Computed values

Calculations on Zr3PSe3 [P21/m] with DFT (r2SCAN) yield a reflectance (450 nm) of 36 %, a reflectance (550 nm) of 38 %, a reflectance (633 nm) of 41 % and a reflectance (650 nm) of 42 %. With r2SCAN+rVV10, we obtain for SrAl [P63/mmc, #194] a reflectance (450 nm) of 46 %, a reflectance (550 nm) of 52 %, a reflectance (633 nm) of 58 % and a reflectance (650 nm) of 58 %. Calculations on Ti2PdAu [P4/mmm, #123] with DFT (r2SCAN) yield a reflectance (450 nm) of 48 %, a reflectance (550 nm) of 49 %, a reflectance (633 nm) of 54 % and a reflectance (650 nm) of 55 %. With DFT (r2SCAN), we obtain for Nb2RuAu [I4/mmm, #139] a reflectance (450 nm) of 58 %, a reflectance (550 nm) of 64 %, a reflectance (633 nm) of 65 % and a reflectance (650 nm) of 65 %. Calculations on Ti3Ir2Pd [P4/mmm, #123] with DFT (r2SCAN) yield a reflectance (450 nm) of 51 %, a reflectance (550 nm) of 52 %, a reflectance (633 nm) of 50 % and a reflectance (650 nm) of 51 %. Calculations on Rh2Te3 [R-3c, #167] with DFT (r2SCAN) yield a reflectance (450 nm) of 51 %, a reflectance (550 nm) of 54 %, a reflectance (633 nm) of 48 % and a reflectance (650 nm) of 47 %. Calculations on Sr2Cu3P4 [Ibam] with DFT (r2SCAN) yield a reflectance (450 nm) of 41 %, a reflectance (550 nm) of 37 %, a reflectance (633 nm) of 35 % and a reflectance (650 nm) of 34 %. Calculations on EuCd [Pm-3m, #221] with DFT (r2SCAN) yield a reflectance (450 nm) of 49 %, a reflectance (550 nm) of 44 %, a reflectance (633 nm) of 46 % and a reflectance (650 nm) of 48 %. With DFT (r2SCAN), we obtain for BiNiTe [Pmn21, #31] a reflectance (450 nm) of 57 %, a reflectance (550 nm) of 59 %, a reflectance (633 nm) of 57 % and a reflectance (650 nm) of 57 %. With DFT (r2SCAN), we obtain for V3W2Ru [P4/mmm, #123] a reflectance (450 nm) of 58 %, a reflectance (550 nm) of 61 %, a reflectance (633 nm) of 61 % and a reflectance (650 nm) of 60 %. Calculations on L21 Co2CrGe with DFT (r2SCAN) yield a reflectance (450 nm) of 54 %, a reflectance (550 nm) of 50 %, a reflectance (633 nm) of 48 % and a reflectance (650 nm) of 47 %. With DFT (r2SCAN), we obtain for La3Si2O [C2/c, #15] a reflectance (450 nm) of 43 %, a reflectance (550 nm) of 45 %, a reflectance (633 nm) of 42 % and a reflectance (650 nm) of 41 %. With DFT (r2SCAN), we obtain for Y2Cu4Ga3Ge [P-4m2] a reflectance (450 nm) of 46 %, a reflectance (550 nm) of 53 %, a reflectance (633 nm) of 63 % and a reflectance (650 nm) of 66 %. Calculations on Ca2Au4ZnAl3 [P-4m2, #115] with DFT (r2SCAN) yield a reflectance (450 nm) of 66 %, a reflectance (550 nm) of 69 %, a reflectance (633 nm) of 73 % and a reflectance (650 nm) of 74 %. Calculations on Y4PtGa12 [Im-3m] with DFT (r2SCAN) yield a reflectance (450 nm) of 62 %, a reflectance (550 nm) of 60 %, a reflectance (633 nm) of 62 % and a reflectance (650 nm) of 62 %. With DFT (r2SCAN), we obtain for BaAg3Zn [P63/mmc, #194] a reflectance (450 nm) of 66 %, a reflectance (550 nm) of 64 %, a reflectance (633 nm) of 64 % and a reflectance (650 nm) of 64 %. With DFT (r2SCAN), we obtain for La6NiGa2 [P-62m, #189] a reflectance (450 nm) of 62 %, a reflectance (550 nm) of 63 %, a reflectance (633 nm) of 67 % and a reflectance (650 nm) of 66 %. With DFT (r2SCAN), we obtain for Cu8ZnIn3 [R3m] a reflectance (450 nm) of 68 %, a reflectance (550 nm) of 67 %, a reflectance (633 nm) of 72 % and a reflectance (650 nm) of 73 %. With DFT (r2SCAN), we obtain for Y2NiPtSi4 [Amm2] a reflectance (450 nm) of 44 %, a reflectance (550 nm) of 49 %, a reflectance (633 nm) of 50 % and a reflectance (650 nm) of 50 %. Calculations on Ba2CuAs2 [C2/m, #12] with r2SCAN+rVV10 yield a reflectance (450 nm) of 40 %, a reflectance (550 nm) of 39 %, a reflectance (633 nm) of 40 % and a reflectance (650 nm) of 40 %. With r2SCAN+rVV10, we obtain for Tl3AsPo3 [R3m, #160] a reflectance (450 nm) of 49 %, a reflectance (550 nm) of 47 %, a reflectance (633 nm) of 46 % and a reflectance (650 nm) of 45 %. Calculations on Sc5GeS5 [C2/m, #12] with DFT (r2SCAN) yield a reflectance (450 nm) of 29 %, a reflectance (550 nm) of 29 %, a reflectance (633 nm) of 31 % and a reflectance (650 nm) of 32 %. Calculations on MgAu4Zn2Sn [R-3m] with DFT (r2SCAN) yield a reflectance (450 nm) of 79 %, a reflectance (550 nm) of 80 %, a reflectance (633 nm) of 82 % and a reflectance (650 nm) of 82 %. Calculations on NiP4 [P21/c, #14] with DFT (r2SCAN) yield a reflectance (450 nm) of 42 %, a reflectance (550 nm) of 36 %, a reflectance (633 nm) of 35 % and a reflectance (650 nm) of 35 %. Calculations on Mg4AgAu3 [R-3m, #166] with DFT (r2SCAN) yield a reflectance (450 nm) of 86 %, a reflectance (550 nm) of 87 %, a reflectance (633 nm) of 86 % and a reflectance (650 nm) of 85 %. With DFT (r2SCAN), we obtain for TiNbSb [Pnma, #62] a reflectance (450 nm) of 51 %, a reflectance (550 nm) of 53 %, a reflectance (633 nm) of 55 % and a reflectance (650 nm) of 56 %. Calculations on TiW [Pmmn] with DFT (r2SCAN) yield a reflectance (450 nm) of 52 %, a reflectance (550 nm) of 56 %, a reflectance (633 nm) of 56 % and a reflectance (650 nm) of 57 %. Calculations on Sr3LaZn4 [P4/mmm, #123] with DFT (r2SCAN) yield a reflectance (450 nm) of 60 %, a reflectance (550 nm) of 63 %, a reflectance (633 nm) of 59 % and a reflectance (650 nm) of 60 %. With DFT (r2SCAN), we obtain for Hf2NiPd3 [P4mm, #99] a reflectance (450 nm) of 39 %, a reflectance (550 nm) of 39 %, a reflectance (633 nm) of 40 % and a reflectance (650 nm) of 40 %.